Simulation summary

## Ti2RhPtAg2Al2 [P-4m2]
r2SCAN+SOC results
volume of the conventional unit cell (8 atoms): 123.1 Å³
volume per atom: 15.38 Å³